Computed values

| Compound | Symmetry | Method | Result |
|---|---|---|---|
| MgGa2SeS2Te | P1 | LDA | unit cell volume (Z = 1) 170.0 Å³ |
| In5GaN6 | P3m1 | r²SCAN | unit cell volume 178.7 Å³; number of formula units Z 1 |
| FeZnGaGe | P21/c | r²SCAN | unit cell volume (Z = 4) 244.6 Å³ |
| VMoO2 | Pc | r²SCAN+U | unit cell volume (8 atoms) 100.8 Å³ |
| W2ReO9 | Cmmm | PET-OMAD-S (machine-learned potential) | unit cell volume (Z = 2) 357.2 Å³; volume per atom 14.88 Å³ |
| CdCu7O8 | P3m1 | GGA-PBEsol | unit cell volume (Z = 1) 185.6 Å³; volume per atom 11.60 Å³ |
| YCu2AlGa | Fmm2 | GGA-PBEsol | unit cell volume (20 atoms) 335.9 Å³ |
| LaScH2ClI3 | P3m1 | rVV10 | unit cell volume (16 atoms) 405.7 Å³ |
| K4CuP2S8 | P-1 | GGA-PBEsol | unit cell volume 381.5 Å³; number of formula units Z 1 |
| Ge2Si | I4/mcm | SG4 | unit cell volume (Z = 4) 205.3 Å³ |
| NbMn3B4 | Pm | r²SCAN | unit cell volume 75.52 Å³; number of formula units Z 1 |
| Ti4AlN2S | P-6m2 | rSCAN | unit cell volume (8 atoms) 100.9 Å³; volume per atom 12.61 Å³ |
| YAg2Ga2 | I4/mmm | HSE | unit cell volume (10 atoms) 201.7 Å³; volume per atom 20.17 Å³ |
| monoclinic BaBiO3 | C2/m | r²SCAN+rVV10 | unit cell volume (Z = 4) 327.8 Å³ |
| Y3Pt2Ga9 | Immm | PET-MAD-S 1.6 (machine-learned potential) | unit cell volume (28 atoms) 508.7 Å³ |
| Ti2NbTa2C5 | R3m | PET-OMat-S (machine-learned potential) | unit cell volume (hexagonal axes, Z = 3) 326.4 Å³ |
| CaCdGa3 | I-4m2 | AM05 | unit cell volume 205.5 Å³; number of atoms in the cell 10 |
| Al4AsSb3 | I-42m | PBEsol+D3 | unit cell volume 440.6 Å³; number of formula units Z 2 |
| zinc oxide (ZnO) | R3m | rigid-ion Morse (force field) | unit cell volume (hexagonal axes, Z = 15) 349.2 Å³ |
| Co4HfZrSi4 | C2/m | PET-OMat-S (machine-learned potential) | unit cell volume 269.1 Å³; number of atoms in the cell 20 |
| L12 ErPt3 | - | revPBE | unit cell volume 69.96 Å³; number of atoms in the cell 4 |
| BaSrCrSnO6 | F-43m | r²SCAN+U | unit cell volume 506.4 Å³; number of atoms in the cell 40 |
| LiAgB2S4 | I-4 | revTPSS | unit cell volume (Z = 2) 245.9 Å³; volume per atom 15.37 Å³ |
| BaSr2CaMg4Co4Ge8 | I4/mmm | MACE-MPA-0 (machine-learned potential) | unit cell volume 836.7 Å³; number of formula units Z 2; volume per atom 20.92 Å³ |
| W3S5Se | Cm | PET-OMat-S+D3(BJ) (machine-learned potential) | unit cell volume 325.0 Å³; number of atoms in the cell 18 |
| potassium hexaboride (KB6) | Pm-3m | LDA | unit cell volume 71.93 Å³; number of formula units Z 1 |
| Hf2Ga | I4/mcm | PET-MAD-S 1.6 (machine-learned potential) | unit cell volume 234.5 Å³; number of formula units Z 4; volume per atom 19.54 Å³ |
| c-titanium disulfide | - | LDA | unit cell volume (48 atoms) 859.3 Å³; volume per atom 17.90 Å³ |
| K3SbSe3 | P213 | r²SCAN+rVV10 | unit cell volume 915.6 Å³; number of atoms in the cell 28 |
| Ba3MgZn5Sb6 | P31m | r²SCAN | unit cell volume 445.2 Å³; number of formula units Z 1; volume per atom 29.68 Å³ |
| RbScI4O12 | C2 | GGA-PBEsol | unit cell volume (Z = 2) 598.4 Å³ |
| Rb2TlLuF6 | P21 | HSE | unit cell volume 420.6 Å³; number of atoms in the cell 20 |